DFT results

[PET-MAD-S 1.6 (machine-learned potential)] ordered Sc0.625In0.375N (R-3m): lowest zone-center optical phonon frequency (negative if imaginary) = 62.61 cm-1, mean κ_lat (T = 300 K) = 12.10 W/(m·K), κph(300 K) perpendicular to the c axis = 13.44 W/(m·K), κL along the c axis at 300 K = 9.423 W/(m·K), mean κ_lat of the monoisotopic crystal at T = 300 K = 12.11 W/(m·K)
[r2SCAN with HSE06 band edges] 3R beta-copper thiocyanate, hydrogen interstitial (H_i), in the growth limit that most favours this defect: defect formation energy E^f for a mid-gap Fermi level = 0.80 eV
[DFT-r2SCAN] NiLa2SrS2 (Cmcm): enthalpy of formation = -1.66 eV per atom
[DFT-r2SCAN] Pt5PdCa6 (Cmmm): interband contribution to ε2 at 0.5 eV = 51, interband contribution to ε2 at 0.75 eV = 41, interband contribution to ε2 at 1 eV = 52, interband contribution to ε2 at 1.25 eV = 54, interband contribution to ε2 at 1.5 eV = 34, interband contribution to ε2 at 2 eV = 12